First-principles data

BiKSe₂ (No. 160) by hybrid DFT (HSE06) => formation energy -0.83 eV atom⁻¹
orthorhombic CuGeO3 (Pmma) by r²SCANh => formation energy -1.42 eV atom⁻¹
ThLaB₄C₂ (No. 166) by DFT (PBEsol) => formation energy -0.51 eV atom⁻¹
Ge4S2SeTe (P21/m) by DFT (r2SCAN) (remark: doubtful: it includes the strain energy of another functional's geometry) => formation energy -0.09 eV atom⁻¹
barium zinc fluoride (No. 88) by DFT (r2SCAN) => formation energy -3.36 eV atom⁻¹
AlAgP₂O₇ (No. 14) by DFT (r2SCAN) => formation energy -2.37 eV atom⁻¹
Bi4Si3O12 (I-43d) by LAK => formation energy -2.19 eV atom⁻¹
D019 Ir₃W by DFT (r2SCAN) => formation energy -0.37 eV atom⁻¹
AsTeSe₄ (No. 12) by r²SCAN+D3 => formation energy 0.01 eV atom⁻¹
Mg2Pt2AlGa (P-6m2), 1 + 1 superlattice by DFT (PBEsol) => formation energy -0.73 eV atom⁻¹
Ga₄PAs₂N (No. 38) by PET-OMAD-S (machine-learned potential) => formation energy -0.22 eV atom⁻¹
RhPt4Al5 (P4/m) by DFT (LDA) (remark: doubtful: it includes the strain energy of another functional's geometry) => formation energy -0.95 eV atom⁻¹